Calculated properties

According to r2SCAN meta-GGA, the (001) surface of Y5Ir2O12 (C2/m) (ending in Y over 2 O) has a work function of 1.82 eV.
At the r2SCAN+rVV10 level, a ScTe2(011) slab (Immm) shows a work function of 5.47 eV.
At the r2SCAN meta-GGA level, an Y2RuIrGa(011) slab (Imm2) (Ga-terminated, with Ru beneath) shows a work function of 4.19 eV.
According to r2SCAN meta-GGA, a Ti3Mn3SiAs2(11-21) slab (P-62m) (terminated by 2 As, with 2 Ti beneath) has a work function of 4.31 eV.
According to r2SCAN meta-GGA, a lithium iron arsenide(001) slab (P4/nmm) has a work function of 2.92 eV.
According to r2SCAN meta-GGA, a LaYAg2Sn2(10-10) slab (P3m1) (terminated by Y (out of LaY), with AgSn beneath) has a work function of 2.67 eV.
According to r2SCAN meta-GGA, a Nb3Al2N(111) slab (P4_132) (terminated by 3 Al, with 3 Nb beneath) has a work function of 4.32 eV.
According to HSE06 hybrid DFT, a Hf5Ru6Sn(001) slab (Immm) (d_slab = 6.8 Å) has a work function of 4.46 eV.
According to r2SCAN meta-GGA, a CaIr2B2(010) slab (Fddd) (B-terminated, with CaIr2 beneath) has a work function of 4.46 eV.
According to r2SCAN meta-GGA, an eta-Cu2In(21-30) slab (terminated by 2 Cu, with CuIn beneath) has a work function of 4.50 eV.
According to r2SCAN meta-GGA, a MgPd5Al4(110) slab (P4/mmm) (d_slab = 8.6 Å) has a work function of 4.63 eV.
At the r2SCAN meta-GGA level, the (110) surface of SrAg2Si2 (I4/mmm) shows a work function of 3.66 eV.
According to optB88-vdW, an ordered Hf0.5Zr0.5B2(11-20) slab (P6/mmm) (d_slab = 9.4 Å) has a work function of 4.40 eV.
At the r2SCAN meta-GGA level, a Ti4Nb4Zn(100) slab (I4/mmm) (d_slab = 9.4 Å) shows a work function of 3.55 eV.
At the HSE12 level, a V2Pt(110) slab (I4/mmm) (d_slab = 9.3 Å) shows a work function of 4.33 eV.
According to DFT-LDA, a Sn2Si5C(010) slab (Cm) (d_slab = 7.7 Å) has a work function of 4.87 eV.
At the r2SCAN meta-GGA level, a NbRuB(311) slab (Pmma) (RuB-terminated, with 2 B beneath) shows a work function of 4.48 eV.
At the r2SCAN meta-GGA level, the (100) surface of Zr6Ru7Al16 (Fm-3m) (ending in 4 Al over Zr) shows a work function of 4.13 eV.
At the r2SCAN meta-GGA level, a neutral Ti vacancy in a sheet of Ti2ZrMoTe8 (24-site supercell) (remark: not the ground state) shows a work function of 5.32 eV.
At the HSE06 hybrid DFT level, an Ir3Co(100) slab (I4/mmm) (d_slab = 7.5 Å) shows a work function of 5.11 eV.
According to r2SCAN meta-GGA, the (100) surface of Ti4Cr3Mn5 (Amm2) (ending in 3 Mn over Ti) has a work function of 4.20 eV.
According to r2SCAN meta-GGA, a Ni3Pd4(31-1) slab (C2/m) has a work function of 4.77 eV.
At the HSE06 hybrid DFT level, the (110) surface of NiVO4 (C2/c) (13.6 Å film) (remark: doubtful: the run may have ended in a false, metastable or unconverged electronic or spin state) shows a work function of 8.25 eV.